When the Ge 3d core level of Rh4Zn2GaGe (space group P4/mmm) (reference: germanium, in space group 227) is calculated with r2SCAN, the binding energy below the Fermi energy is 29.66 eV, the chemical shift of the core level is 0.30 eV, the initial-state BE shift is 0.56 eV and the final-state contribution to the core-level shift is -0.26 eV.

When the Ge 3d core level of ScGe (space group Cmcm) (reference: germanium, in space group 227) is calculated with r2SCAN, the binding energy below the Fermi energy is 28.59 eV, the chemical shift of the core level is -0.77 eV, the initial-state BE shift is -0.48 eV and the final-state contribution to the core-level shift is -0.29 eV.

We ran r2SCAN on the In 3d XPS peak of Bi2Te3-type diindium tritelluride (space group R-3m, #166) (reference: indium, in space group 139) and found that its binding energy below the Fermi energy is 443.99 eV, its chemical shift of the core level is 0.09 eV, its initial-state BE shift is -0.16 eV and its final-state contribution to the core-level shift is 0.25 eV.

When the Ba 3d5/2 XPS peak of Ba1 Li2 Mg2 Si2 (space group R-3m, #166) is calculated with HSE06 (remark: The crystal has few states at the Fermi level, so the lifted electron may raise that level in the supercell, and the energy with it. In r2SCAN such crystals' lines lay up to 0.8 eV above those with the electron taken out), the binding energy below the Fermi energy is 776.19 eV.

We ran r2SCAN on the Ti 2p XPS peak of Al1 N1 Ti2 (space group P6_3/mmc, #194) (reference: titanium, in space group 194) and found that its binding energy below the Fermi energy is 454.04 eV, its chemical shift of the core level is 0.24 eV, its initial-state BE shift is 0.14 eV and its final-state contribution to the core-level shift is 0.10 eV.